{"formula": "Li2HgS2", "sg": "I4/mmm", "xc": "DFT (r2SCAN)", "unit cell volume [Å³]": 265.4, "number of atoms in the cell": 10}
{"formula": "thortveitite-type Cd2V2O7", "xc": "PET-OMat-S (machine-learned potential)", "volume of the conventional unit cell [Å³]": 327.5, "number of formula units Z": 2}
{"formula": "VW2SiGe5", "sg": "Cm", "xc": "DFT (PBE)", "conventional cell volume (Z = 2) [Å³]": 271.2}
{"formula": "WSSe", "sg": "Cm", "xc": "GFN1-xTB (tight binding)", "remark": "doubtful: it relaxed to a cell whose proportions differ from the given one's by over 8%", "conventional cell volume [Å³]": 212.9, "number of atoms in the cell": 12}
{"formula": "AgAl", "sg": "P2_13", "xc": "DFT (r2SCAN)", "unit cell volume [Å³]": 132.7, "number of atoms in the cell": 8}
{"formula": "filled skutterudite BaFe4Sb12", "xc": "DFT (PBE)", "unit-cell volume (34 atoms) [Å³]": 789.1}
{"formula": "FeCo2Pd2", "sg": "Cm", "xc": "MACE-MPA-0 (machine-learned potential)", "remark": "doubtful", "unit cell volume (10 atoms) [Å³]": 132.7}
{"formula": "SrCu5", "sg": "F-43m", "xc": "DFT (r2SCAN)", "unit cell volume [Å³]": 366.1, "number of formula units Z": 4}